Calculated properties

Calculations on Cu diffusing interstitially in ZrHfO₄ (ordered ferroelectric, doubly positive, unpaired electrons: 1) with DFT-HSE06 (remark: this method missed its lab check) yield a migration energy barrier in the [1 0 0] direction of 1.95 eV.

With DFT-r2SCAN, we obtain for Ni migration by the interstitial mechanism in Si (diamond-cubic, charge 0) a migration energy E_m for 3D transport of 0.12 eV.

Calculations on Ba vacancy hopping in Ti₈SrBa₇O₂₄ in I4mm (ion charge: 2, path: the easiest) with HSE06 on a learned potential's paths yield a migration barrier of 4.01 eV.

With DFT-r2SCAN, we obtain for Ge migration by the vacancy mechanism in Ru in P63/mmc (hcp, on Ru's site, paired with a vacancy of Ru) a migration barrier for 3D percolation of 2.04 eV, a maximum saddle-point energy of jumps in which the solute moves of 0.59 eV, an Arrhenius activation energy for diffusion of 4.45 eV, a formation energy ΔE_f per vacancy of 2.89 eV and a solute–vacancy pair binding energy (negative = repulsive) of 0.48 eV.

Calculations on Mo diffusing interstitially in HfO₂ (monoclinic, doubly positive, unpaired electrons: 2) with RPA+ on r2SCAN's orbitals (remark: this method missed its lab check) yield a migration energy barrier in the [1 0 1] direction of 2.99 eV.

With DFT-r2SCAN, we obtain for Sn migration by the interstitial mechanism in MoS2 in P63/mmc (bulk 2H, charge +2) (remark: r2SCAN's barrier changed by -0.30 eV from the smaller supercell to the larger, so it may not be converged in the cell's size) a migration energy in the (0 0 1) plane of 1.38 eV.

Calculations on Br migration by the interstitial mechanism in GeO2 in P3121 (α-quartz, charge -1) with DFT-HSE06 yield an energy barrier for migration along [0 0 1] of 0.20 eV.

Calculations on Ar diffusing interstitially in CdTe (net charge 0) with RPA+ on HSE06's orbitals (remark: this method missed its lab check) yield a migration energy E_m for 3D transport of 0.88 eV.

With CCSD(T) embedded in RPA+, we obtain for N migration by the interstitial mechanism in ZnS (zinc-blende, charge +1, unpaired electrons: 2) (remark: If the spin changes on the way, to 0 unpaired electrons, the barrier in r2SCAN could be as low as 1.32 eV; If the spin changes on the way, to 0 unpaired electrons, the barrier in HSE06 could be as low as 1.35 eV; In r2SCAN, in the smaller cell, this record's own spin lies at only 1.59 eV at the highest saddle of the path with 0 unpaired electrons; this method missed its lab check) a migration energy E_m for 3D transport of 2.03 eV.

Calculations on In diffusing interstitially in AlAs (triply positive) with DFT-HSE06 yield a migration energy E_m for 3D transport of 1.52 eV.

With DFT-HSE06, we obtain for vacancy-mediated Hf diffusion on the Zr sublattice in ZrO₂ in P2₁/c (monoclinic, net charge -4) an energy barrier for migration along [0 0 1] of 2.97 eV and a maximum saddle-point energy of jumps in which the solute moves of 2.30 eV.

Calculations on O migration by the vacancy mechanism in Y6WO12 in R-3 (charge: -2, path: the easiest) with r2SCAN on a learned potential's paths yield a migration barrier of 1.05 eV.

Calculations on Ne vacancy hopping in Ne in Fm-3m (path: the easiest) with HSE06 on a learned potential's paths yield a migration barrier of 0.06 eV.